At the PET-OMAD-S (machine-learned potential) level, TiNb2CN2 (Imm2) shows a volume of the unit cell of 124.0 Å³ and a number of formula units Z of 2.
At the r²SCAN level, RbCuF4 (No. 63) shows a volume of the unit cell (Z = 4) of 347.5 Å³.
At the r²SCAN level, U2PS (No. 166) shows a volume of the unit cell (hexagonal axes, Z = 3) of 269.8 Å³.
At the r²SCAN+rVV10 level, HgGa4As4S (No. 160) shows a volume of the unit cell (hexagonal axes, Z = 3) of 690.3 Å³.
According to r²SCAN, Ta2Mn3Fe (No. 123) has a volume of the unit cell of 83.46 Å³, a number of atoms in the cell of 6 and a volume per atom of 13.91 Å³.
According to r²SCAN+rVV10, SiCH2Br2 (No. 20) has a volume of the unit cell (Z = 4) of 457.7 Å³.
At the r²SCAN level, HfTa2C3 (P-3m1) shows a volume of the unit cell of 69.12 Å³, a number of formula units Z of 1 and a volume per atom of 11.52 Å³.
At the GGA-PBE level, IrNiSi2 (No. 26) shows a volume of the unit cell of 107.2 Å³, a number of formula units Z of 2 and a volume per atom of 13.40 Å³.
At the r²SCAN level, triclinic CuWO4 (P-1) shows a volume of the unit cell of 133.6 Å³, a number of atoms in the cell of 12 and a volume per atom of 11.13 Å³.
According to LDA, Sc3AlO (No. 194) has a volume of the unit cell (10 atoms) of 160.9 Å³ and a volume per atom of 16.09 Å³.
At the r²SCAN+D3(BJ) level, WHf2SSe5 (No. 8) shows a volume of the unit cell (18 atoms) of 409.3 Å³ and a volume per atom of 22.74 Å³.
According to LDA, CaWO4 (P2/c) has a volume of the unit cell (12 atoms) of 143.0 Å³.
At the LDA level, K2Ca2AsSb (P4mm) shows a volume of the unit cell of 202.6 Å³ and a number of atoms in the cell of 6.
At the GGA-PBEsol level, GdNdO2 (No. 166) shows a volume of the unit cell (hexagonal axes, Z = 3) of 175.0 Å³.
According to r²SCAN+rVV10, Cs2LiAlP2 (No. 72) has a volume of the unit cell (24 atoms) of 637.9 Å³.
At the optB88-vdW level, RuNiCu (No. 156) shows a volume of the unit cell (3 atoms) of 37.15 Å³ and a volume per atom of 12.38 Å³.